First-principles data

r2SCAN shifted to the HSE06 gap run on Pr4CuO7 (space group C2/m) (remark: 4f levels left out) finished: direct absorption onset at α = 1 μm⁻¹ = 3.40 eV, calculated excess of the optical onset over the energy gap = 0.08 eV, direct absorption onset at α = 10 μm⁻¹ = 3.40 eV, α_dir(589 nm) = 0.00 per μm, ideal PCE at 0.5 μm absorber thickness (direct transitions only) = 1.7 %
r2SCAN shifted to the HSE06 gap run on NaCr2CmO8 (space group I-4m2) finished: direct absorption onset at α = 1 μm⁻¹ = 3.66 eV, calculated excess of the optical onset over the energy gap = 0.22 eV, direct absorption onset at α = 10 μm⁻¹ = 4.05 eV, α_dir(589 nm) = 0.00 per μm, ideal PCE at 0.5 μm absorber thickness (direct transitions only) = 0.9 %
r2SCAN+rVV10 shifted to the HSE06 gap run on CaB5O8(OH)·H2O (space group P21/c) finished: direct absorption onset at α = 1 μm⁻¹ = 8.07 eV, calculated excess of the optical onset over the energy gap = 0.74 eV, direct absorption onset at α = 10 μm⁻¹ = 8.82 eV, α_dir(589 nm) = 0.00 per μm, ideal PCE at 0.5 μm absorber thickness (direct transitions only) = 0.0 %
r2SCAN+U+rVV10 shifted to the HSE06 gap run on BaCoCl4 (space group I41/amd) finished: direct absorption onset at α = 1 μm⁻¹ = 4.82 eV, calculated excess of the optical onset over the energy gap = 0.02 eV, direct absorption onset at α = 10 μm⁻¹ = 4.89 eV, α_dir(589 nm) = 0.00 per μm, ideal PCE at 0.5 μm absorber thickness (direct transitions only) = 0.0 %
r2SCAN shifted to the HSE06 gap run on Sm2(CN2)3 (space group C2/m) (remark: 4f levels left out) finished: direct absorption onset at α = 1 μm⁻¹ = 3.72 eV, calculated excess of the optical onset over the energy gap = 0.15 eV, direct absorption onset at α = 10 μm⁻¹ = 4.71 eV, α_dir(589 nm) = 0.00 per μm, ideal PCE at 0.5 μm absorber thickness (direct transitions only) = 0.5 %
r2SCAN shifted to the HSE06 gap run on Sr3GdRhO6 (space group R-3c) finished: direct absorption onset at α = 1 μm⁻¹ = 4.07 eV, calculated excess of the optical onset over the energy gap = 0.17 eV, direct absorption onset at α = 10 μm⁻¹ = 4.35 eV, α_dir(589 nm) = 0.00 per μm, ideal PCE at 0.5 μm absorber thickness (direct transitions only) = 0.0 %
r2SCAN shifted to the HSE06 gap run on KRhAs2O7 (space group P-1) finished: direct absorption onset at α = 1 μm⁻¹ = 3.67 eV, calculated excess of the optical onset over the energy gap = 0.23 eV, direct absorption onset at α = 10 μm⁻¹ = 3.96 eV, α_dir(589 nm) = 0.00 per μm, ideal PCE at 0.5 μm absorber thickness (direct transitions only) = 0.7 %
r2SCAN shifted to the HSE06 gap run on NaAcTiO4 (space group P4/nmm) finished: direct absorption onset at α = 1 μm⁻¹ = 4.38 eV, calculated excess of the optical onset over the energy gap = 0.19 eV, direct absorption onset at α = 10 μm⁻¹ = 5.29 eV, α_dir(589 nm) = 0.00 per μm, ideal PCE at 0.5 μm absorber thickness (direct transitions only) = 0.0 %
r2SCAN shifted to the HSE06 gap run on Li2AgHgF6 (space group P1) finished: direct absorption onset at α = 1 μm⁻¹ = 2.92 eV, calculated excess of the optical onset over the energy gap = 0.08 eV, direct absorption onset at α = 10 μm⁻¹ = 2.96 eV, α_dir(589 nm) = 0.00 per μm, ideal PCE at 0.5 μm absorber thickness (direct transitions only) = 4.0 %
r2SCAN+rVV10 shifted to the HSE06 gap run on C19H14F2O5 (space group P-1) finished: direct absorption onset at α = 1 μm⁻¹ = 3.64 eV, calculated excess of the optical onset over the energy gap = 0.01 eV, direct absorption onset at α = 10 μm⁻¹ = 3.67 eV, α_dir(589 nm) = 0.00 per μm, ideal PCE at 0.5 μm absorber thickness (direct transitions only) = 0.7 %
r2SCAN shifted to the HSE06 gap run on NaInS2 (space group R-3m) finished: direct absorption onset at α = 1 μm⁻¹ = 3.44 eV, calculated excess of the optical onset over the energy gap = 0.64 eV, direct absorption onset at α = 10 μm⁻¹ = 4.10 eV, α_dir(589 nm) = 0.00 per μm, ideal PCE at 0.5 μm absorber thickness (direct transitions only) = 1.6 %
r2SCAN+U shifted to the HSE06 gap run on SrCoSeO6 (space group C2) finished: direct absorption onset at α = 1 μm⁻¹ = 2.85 eV, calculated excess of the optical onset over the energy gap = 0.03 eV, direct absorption onset at α = 10 μm⁻¹ = 3.52 eV, α_dir(589 nm) = 0.00 per μm, ideal PCE at 0.5 μm absorber thickness (direct transitions only) = 6.2 %
r2SCAN shifted to the HSE06 gap run on CaFeOSe (space group Pnma) finished: direct absorption onset at α = 1 μm⁻¹ = 3.10 eV, calculated excess of the optical onset over the energy gap = 0.05 eV, direct absorption onset at α = 10 μm⁻¹ = 3.31 eV, α_dir(589 nm) = 0.00 per μm, ideal PCE at 0.5 μm absorber thickness (direct transitions only) = 3.3 %
r2SCAN+rVV10 shifted to the HSE06 gap run on C4H14F2N2O10P2U2 (space group P-1) finished: direct absorption onset at α = 1 μm⁻¹ = 4.59 eV, calculated excess of the optical onset over the energy gap = 0.11 eV, direct absorption onset at α = 10 μm⁻¹ = 4.72 eV, α_dir(589 nm) = 0.00 per μm, ideal PCE at 0.5 μm absorber thickness (direct transitions only) = 0.0 %
r2SCAN shifted to the HSE06 gap run on CsLa(NH2)4 (space group Cc) finished: direct absorption onset at α = 1 μm⁻¹ = 4.20 eV, calculated excess of the optical onset over the energy gap = 0.23 eV, direct absorption onset at α = 10 μm⁻¹ = 5.25 eV, α_dir(589 nm) = 0.00 per μm, ideal PCE at 0.5 μm absorber thickness (direct transitions only) = 0.0 %
r2SCAN shifted to the HSE06 gap run on LiRhTiO4 (space group Imma) finished: direct absorption onset at α = 1 μm⁻¹ = 2.94 eV, calculated excess of the optical onset over the energy gap = 0.18 eV, direct absorption onset at α = 10 μm⁻¹ = 3.37 eV, α_dir(589 nm) = 0.00 per μm, ideal PCE at 0.5 μm absorber thickness (direct transitions only) = 5.3 %
r2SCAN+U shifted to the HSE06 gap run on KRaUO4 (space group I4mm) finished: direct absorption onset at α = 1 μm⁻¹ = 5.30 eV, calculated excess of the optical onset over the energy gap = 1.61 eV, direct absorption onset at α = 10 μm⁻¹ = 5.60 eV, α_dir(589 nm) = 0.00 per μm, ideal PCE at 0.5 μm absorber thickness (direct transitions only) = 0.0 %
r2SCAN shifted to the HSE06 gap run on NaTl2Sc3F12 (space group R-3m) finished: direct absorption onset at α = 1 μm⁻¹ = 6.62 eV, calculated excess of the optical onset over the energy gap = 0.10 eV, direct absorption onset at α = 10 μm⁻¹ = 6.83 eV, α_dir(589 nm) = 0.00 per μm, ideal PCE at 0.5 μm absorber thickness (direct transitions only) = 0.0 %
r2SCAN shifted to the HSE06 gap run on NbVO5 (space group P4/nmm) finished: direct absorption onset at α = 1 μm⁻¹ = 3.94 eV, calculated excess of the optical onset over the energy gap = 0.86 eV, direct absorption onset at α = 10 μm⁻¹ = 4.53 eV, α_dir(589 nm) = 0.00 per μm, ideal PCE at 0.5 μm absorber thickness (direct transitions only) = 1.2 %
r2SCAN+U shifted to the HSE06 gap run on FeCr(PO4)2 (space group P21/m) finished: direct absorption onset at α = 1 μm⁻¹ = 3.44 eV, calculated excess of the optical onset over the energy gap = 0.02 eV, direct absorption onset at α = 10 μm⁻¹ = 3.64 eV, α_dir(589 nm) = 0.00 per μm, ideal PCE at 0.5 μm absorber thickness (direct transitions only) = 1.5 %
r2SCAN shifted to the HSE06 gap run on BaGa2SiS6 (space group P1) finished: direct absorption onset at α = 1 μm⁻¹ = 4.31 eV, calculated excess of the optical onset over the energy gap = 0.47 eV, direct absorption onset at α = 10 μm⁻¹ = 4.57 eV, α_dir(589 nm) = 0.00 per μm, ideal PCE at 0.5 μm absorber thickness (direct transitions only) = 0.0 %
r2SCAN shifted to the HSE06 gap run on Rb2PtClF3 (space group Amm2) finished: direct absorption onset at α = 1 μm⁻¹ = 4.59 eV, calculated excess of the optical onset over the energy gap = 0.75 eV, direct absorption onset at α = 10 μm⁻¹ = 5.87 eV, α_dir(589 nm) = 0.00 per μm, ideal PCE at 0.5 μm absorber thickness (direct transitions only) = 0.0 %
r2SCAN shifted to the HSE06 gap run on Ca3Mg5Si8O24 (space group P1) finished: direct absorption onset at α = 1 μm⁻¹ = 6.98 eV, calculated excess of the optical onset over the energy gap = 0.22 eV, direct absorption onset at α = 10 μm⁻¹ = 8.28 eV, α_dir(589 nm) = 0.00 per μm, ideal PCE at 0.5 μm absorber thickness (direct transitions only) = 0.0 %
r2SCAN+rVV10 shifted to the HSE06 gap run on KIn2NpCl6 (space group R3) finished: direct absorption onset at α = 1 μm⁻¹ = 4.22 eV, calculated excess of the optical onset over the energy gap = 0.68 eV, direct absorption onset at α = 10 μm⁻¹ = 5.03 eV, α_dir(589 nm) = 0.00 per μm, ideal PCE at 0.5 μm absorber thickness (direct transitions only) = 0.2 %